DFT results

Q: What does r²SCAN give for O2Sc5 [C2/c]?
A: The volume of the conventional unit cell is 467.9 Å³ and the number of formula units Z is 4.

Q: What does r²SCAN give for CNNaO [R3m]?
A: The volume of the conventional unit cell (hexagonal axes, Z = 3) is 167.2 Å³.

Q: What does PBEsol give for BaCd2Cs2Se4 [C2/m]?
A: The volume of the conventional unit cell is 613.5 Å³ and the number of formula units Z is 2.

Q: What does r²SCANh give for CuDyS2 [Pnma]?
A: The volume of the conventional unit cell (16 atoms) is 330.6 Å³ and the volume per atom is 20.66 Å³.

Task: estimate the LDA result for Cl2Pb [P-3m1].
Answer: volume of the conventional unit cell 85.59 Å³, number of atoms in the cell 3 and volume per atom 28.53 Å³

Task: estimate the MACE-MPA-0 (machine-learned potential) result for ordered Cs0.5K0.5InPb [P4mm].
Answer: volume of the conventional unit cell (6 atoms) 236.1 Å³

Q: What does PET-MAD-S 1.6+D3(BJ) (machine-learned potential) give for MoS4Se2W2 [Cm]?
A: The volume of the conventional unit cell is 337.1 Å³ and the number of formula units Z is 2.

Task: estimate the PBEsol, at 300 K with vibrations, on the crystal relaxed again in that result for ceria (CeO2) [Fm-3m].
Answer: volume of the conventional unit cell (Z = 4) 159.2 Å³ and volume per atom 13.27 Å³

Task: estimate the PBE result for Ag10ClI3P2S8 [Cm].
Answer: volume of the conventional unit cell 1160 Å³ and number of formula units Z 2

Task: estimate the SevenNet-l3i5 (machine-learned potential) result for Pt4Rh5 [I4/mmm].
Answer: volume of the conventional unit cell 267.6 Å³ and number of formula units Z 2

Task: estimate the r²SCAN+rVV10 result for F2IO2Rb [P2_1].
Answer: volume of the conventional unit cell 430.8 Å³ and number of atoms in the cell 24

Q: What does SevenNet-0 (machine-learned potential) give for Co3Mn8Nb [P3m1]?
A: The volume of the conventional unit cell is 135.5 Å³ and the number of atoms in the cell is 12.

Task: estimate the PBEsol result for A15 Nb3Sn [Pm-3n].
Answer: volume of the conventional unit cell (8 atoms) 145.2 Å³

Task: estimate the r²SCAN+D3(BJ) result for La2InSbTe6 [Cm].
Answer: volume of the conventional unit cell (20 atoms) 738.4 Å³

Q: What does PBE give for Ni2CuPb [P3m1]?
A: The volume of the conventional unit cell (Z = 3) is 172.3 Å³.

Q: What does r²SCAN+rVV10 give for Bi24CuSb7Te48 [Cm]?
A: The volume of the conventional unit cell (160 atoms) is 5690 Å³.

Q: What does PBEsol give for Mg2Pt [P6_222]?
A: The volume of the conventional unit cell is 335.1 Å³ and the number of formula units Z is 6.

Q: What does HSE06 give for CoNbRh2 [Ama2] (remark: doubtful: the cells may be in different spin or electronic states, so their differences needn't come from the stated change)?
A: The volume of the conventional unit cell is 214.7 Å³ and the number of atoms in the cell is 16.

Q: What does r²SCAN give for CoNi8 [I4/mmm]?
A: The volume of the conventional unit cell (18 atoms) is 192.2 Å³.

Task: estimate the PBEsol+D3 result for Al4SSeTe2 [P3m1].
Answer: volume of the conventional unit cell 213.5 Å³, number of formula units Z 1 and volume per atom 26.69 Å³

Task: estimate the PBE result for CaPt3 [Pm-3m].
Answer: volume of the conventional unit cell (4 atoms) 68.92 Å³

Task: estimate the PBEsol result for AgHfZr4 [P4/mmm].
Answer: volume of the conventional unit cell (6 atoms) 126.8 Å³

Task: estimate the r²SCAN result for ErGaPt2 [P6_3/mmc].
Answer: volume of the conventional unit cell 145.9 Å³, number of atoms in the cell 8 and volume per atom 18.24 Å³

Task: estimate the PBEsol result for HfP2Sr [R-3m].
Answer: volume of the conventional unit cell (hexagonal axes) 262.3 Å³ and number of formula units Z 3

Q: What does r²SCAN give for Ba2In3PdPt4 [P-4m2]?
A: The volume of the conventional unit cell is 235.8 Å³ and the number of formula units Z is 1.

Q: What does PET-MAD-S 1.6 (machine-learned potential) give for AlGa3In2Sb6 [Cm]?
A: The volume of the conventional unit cell is 744.1 Å³, the number of atoms in the cell is 24 and the volume per atom is 31.01 Å³.

Task: estimate the PBEsol result for CrFe5Pd2 [I4/mmm] (remark: doubtful).
Answer: volume of the conventional unit cell (Z = 2) 189.1 Å³

Task: estimate the r²SCAN+rVV10 result for O2Ta [P2_1/c].
Answer: volume of the conventional unit cell (12 atoms) 139.0 Å³

Q: What does SOGGA11 give for layered LiMoO2 [R-3m]?
A: The volume of the conventional unit cell (hexagonal axes, 12 atoms) is 102.6 Å³.

Q: What does r²SCAN give for Ag3SbS3 [P212121]?
A: The volume of the conventional unit cell is 664.4 Å³ and the number of formula units Z is 4.

Task: estimate the rev-vdW-DF2 result for NbO6SbSr2 [Pmm2].
Answer: volume of the conventional unit cell (Z = 1) 144.4 Å³ and volume per atom 14.44 Å³

Q: What does HSE06 give for Al2In2N3Sb [Pm]?
A: The volume of the conventional unit cell (Z = 1) is 132.1 Å³.